DFT results

When hafnium titanate (P4/nbm) is calculated with SevenNet-0 (machine-learned potential), the volume of the unit cell (12 atoms) is 126.5 Å³. We ran PET-OMAD-S (machine-learned potential) on barium silicide (P6/mmm) and found that its volume of the unit cell is 73.23 Å³ and its number of formula units Z is 1. When Bi2Te3-type In2Te3 (R-3m) is calculated with optB86b-vdW, the volume of the unit cell (hexagonal axes, Z = 3) is 459.8 Å³. When Sr2CoO4 (Cmce) is calculated with r2SCAN+U, the volume of the unit cell (28 atoms) is 367.6 Å³ and the volume per atom is 13.13 Å³. When BaMgPH (P3m1) is calculated with r2SCAN, the volume of the unit cell (Z = 1) is 85.12 Å³ and the volume per atom is 21.28 Å³. We ran MACE-MPA-0 (machine-learned potential) on CaSc2FeO6 (R-3) and found that its volume of the unit cell (hexagonal axes) is 383.5 Å³ and its number of atoms in the cell is 30. We ran rVV10 on C3H9BrSn (P21/m) and found that its volume of the unit cell (Z = 2) is 335.8 Å³. We ran r2SCAN on PSb3Zn2 (Cmc21) and found that its volume of the unit cell is 657.9 Å³ and its number of atoms in the cell is 24. When BaY2O4 (Fd-3m) is calculated with r2SCAN, the volume of the unit cell is 986.7 Å³, the number of atoms in the cell is 56 and the volume per atom is 17.62 Å³. We ran r2SCAN on Al2La5Ru3 (I213) and found that its volume of the unit cell is 985.6 Å³, its number of formula units Z is 4 and its volume per atom is 24.64 Å³. We ran r2SCAN on rorisite (CaClF) (P4/nmm) and found that its volume of the unit cell (6 atoms) is 102.8 Å³. When GeIr2SiTi2 (P-6m2) is calculated with r2SCAN+SOC, the volume of the unit cell is 87.85 Å³, the number of formula units Z is 1 and the volume per atom is 14.64 Å³. We ran r2SCAN on O6RuSr2Ti (P4/mmm) (remark: doubtful) and found that its volume of the unit cell is 120.4 Å³ and its number of atoms in the cell is 10. When As6C6Mn2Ru (P-31m) is calculated with PBEsol (remark: not the ground state), the volume of the unit cell (Z = 1) is 297.3 Å³. We ran r2SCAN+rVV10 on molybdomenite (lead(II) selenite) and found that its volume of the unit cell (10 atoms) is 155.4 Å³. When ZrGaSn2 (I4/mmm) is calculated with PET-OMAD-S (machine-learned potential), the volume of the unit cell is 166.1 Å³ and the number of atoms in the cell is 8.